r2SCAN+rVV10 predicts that K6CoS4 in P63mc (at 300 K) has a 50% quantile of the κ_L-weighted phonon frequency distribution for a 100 nm grain size of 40 cm^-1 and a 90% quantile of the κ_L-weighted phonon frequency distribution for a 100 nm grain size of 118 cm^-1.
r2SCAN+U predicts that AgMgNiF6 in C2/c (at 300 K) has a 50% quantile of the κ_L-weighted phonon frequency distribution for a 100 nm grain size of 70 cm^-1 and a 90% quantile of the κ_L-weighted phonon frequency distribution for a 100 nm grain size of 196 cm^-1.
r2SCAN predicts that cubic zinc thioindate (evaluated at temperature T = 600 K) has a 50% quantile of the κ_L-weighted phonon frequency distribution for a 100 nm grain size of 49 cm^-1 and a 90% quantile of the κ_L-weighted phonon frequency distribution for a 100 nm grain size of 119 cm^-1.
r2SCAN+rVV10 predicts that C4H8Cl2CoO2 in C2/c, No. 15 (evaluated at temperature T = 300 K) has a 50% quantile of the κ_L-weighted phonon frequency distribution for a 100 nm grain size of 49 cm^-1.
r2SCAN+U predicts that Ni2 O6 Rb2 Te1 in C2/m, No. 12 (evaluated at temperature T = 300 K) has a 50% quantile of the κ_L-weighted phonon frequency distribution for a 100 nm grain size of 97 cm^-1 and a 90% quantile of the κ_L-weighted phonon frequency distribution for a 100 nm grain size of 226 cm^-1.
r2SCAN+U gives CaLaNiFeO6 in Pc (at 600 K) a 50% quantile of the κ_L-weighted phonon frequency distribution for a 100 nm grain size of 68 cm^-1 and a 90% quantile of the κ_L-weighted phonon frequency distribution for a 100 nm grain size of 429 cm^-1.
r2SCAN predicts that Ca4 O6 Rh1 in R-3c, No. 167 (evaluated at temperature T = 300 K) has a 50% quantile of the κ_L-weighted phonon frequency distribution for a 100 nm grain size of 97 cm^-1 and a 90% quantile of the κ_L-weighted phonon frequency distribution for a 100 nm grain size of 278 cm^-1.
r2SCAN predicts that Al1 N1 O1 Zn1 in Pca2_1, No. 29 (evaluated at temperature T = 300 K) has a 50% quantile of the κ_L-weighted phonon frequency distribution for a 100 nm grain size of 163 cm^-1 and a 90% quantile of the κ_L-weighted phonon frequency distribution for a 100 nm grain size of 339 cm^-1.
r2SCAN+rVV10 predicts that Al1 Ga2 Te3 in C2/m, No. 12 (evaluated at temperature T = 300 K) has a 50% quantile of the κ_L-weighted phonon frequency distribution for a 100 nm grain size of 45 cm^-1 and a 90% quantile of the κ_L-weighted phonon frequency distribution for a 100 nm grain size of 84 cm^-1.
r2SCAN predicts that beta′-Mg9Si5 (evaluated at temperature T = 600 K) has a 50% quantile of the κ_L-weighted phonon frequency distribution for a 100 nm grain size of 65 cm^-1 and a 90% quantile of the κ_L-weighted phonon frequency distribution for a 100 nm grain size of 221 cm^-1.
r2SCAN+rVV10 predicts that AgZnGaTe3 in Cm (at 300 K) has a 50% quantile of the κ_L-weighted phonon frequency distribution for a 100 nm grain size of 41 cm^-1 and a 90% quantile of the κ_L-weighted phonon frequency distribution for a 100 nm grain size of 92 cm^-1.
r2SCAN predicts that P1 Ru1 S1 in P2_1/c, No. 14 (evaluated at temperature T = 600 K) has a 50% quantile of the κ_L-weighted phonon frequency distribution for a 100 nm grain size of 139 cm^-1 and a 90% quantile of the κ_L-weighted phonon frequency distribution for a 100 nm grain size of 256 cm^-1.